DFT results

[r²SCAN+SOC] parakeldyshite (Na2ZrSi2O7) (P-1), free holes: (PF/τ)_max (300 K) = 8.8 ×10¹⁰ W/(m K² s), (PF/τ)_max (600 K) = 14 ×10¹⁰ W/(m K² s)
[r²SCAN] Ta4ZnGe (P4/mcc): orbital-resolved DOS at E_F for Ta 5d (eV⁻¹ per Ta atom) = 0.67, orbital-resolved DOS at E_F for Zn 3d (eV⁻¹ per Zn atom) = 0.025, orbital-resolved DOS at E_F for Ge 4s (eV⁻¹ per Ge atom) = 0.010, orbital-resolved DOS at E_F for Ge 4p (eV⁻¹ per Ge atom) = 0.080
[r²SCAN+SOC] AgCdInSe3 (Cm), electrons in the conduction band (remark: The undoped crystal's own electrons and holes change the coefficient by 10 μV/K or more up to 10¹⁸ per cm³ at 600 K and up to 10¹⁹ at 900 K, and the second set's often at heavier doping and lower temperature too. Those values hang on the gap, and on giving electrons and holes the same relaxation time. r2SCAN usually makes a gap too narrow. HSE06 gives these bands a gap of 0.71 eV): (PF/τ)_max (900 K, abs(S) ≥ 100 μV/K) = 4.8 ×10¹⁰ W/(m K² s)
[r²SCAN] HfCo5P2 (Immm): maximum ρλ over the transport axes = 45.1 ×10⁻¹⁶ Ω m²
[r²SCAN] MgMo0.25Cr0.75O4 (C2/m), random substitutional alloy: atomic volume = 13 Å³ per atom
[r²SCAN+rVV10] FrLaZnTe3 (Cmcm): atomic volume = 39 Å³ per atom
[r²SCAN with HSE06 band edges] BaAs2O6 (C2/c), H_i center, growth conditions most conducive to defect formation: ΔH_f (E_F = E_VBM + E_g/2) = 0.35 eV
[r²SCAN with HSE06's shift] a-Ta0.64Si0.19Te0.17Ox (remark: a learned potential made the glass): calculated optical band gap (Tauc) = 4.456 eV, index of refraction at 633 nm = 1.962
[GGA-PBEsol] Ca2Al2O5 (Fmmm): conduction-band effective mass = 0.45 mₑ
[r²SCAN+rVV10] La4RuSe2S (P2/m): enthalpy of formation = -1.8 eV atom⁻¹
[r²SCAN] Cr2FeRhN (Pmm2): Bader volume averaged over Cr sites = 10.0 Å³, Bader volume averaged over Fe sites = 10.4 Å³, Bader volume averaged over Rh sites = 19.6 Å³, Bader volume averaged over N sites = 8.9 Å³
[r²SCAN] Sr(AsF6)F (P-1): minimum arsenic–fluorine bond distance d_min = 1.71 Å, minimum strontium–fluorine bond distance d_min = 2.42 Å
[r²SCAN+rVV10 with HSE06 band edges] hexagonal WSe2 (0001) contacted by rhombohedral PdCoO2 (0001) (remark: this method failed a lab check: a barrier's change between two metals on one substrate): Schottky barrier Φ_n = 0.52 eV, Schottky barrier Φ_p = 0.90 eV
[r²SCAN] ZrAgAl2 (P4/mmm): Im ε_inter at ħω = 0.5 eV = 25, Im ε_inter at ħω = 0.75 eV = 22, Im ε_inter at ħω = 1 eV = 21, Im ε_inter at ħω = 1.25 eV = 19, Im ε_inter at ħω = 1.5 eV = 15, Im ε_inter at ħω = 2 eV = 13
[r²SCAN] Sc5As2Se (Pnma), (100) facet, terminated by a half layer of Sc over Se, 2 Sc, 2 As, Sc, Sc, Sc, Sc, 2 As, 2 Sc, Se, 2 Sc and Se: mean tensile surface stress (τ_11 + τ_22)/2 = 1.4 N/m
[r²SCAN] ordered CdSe0.2S0.8 (Cmc2_1): net magnetic moment μ = 0.0 μ_B/atom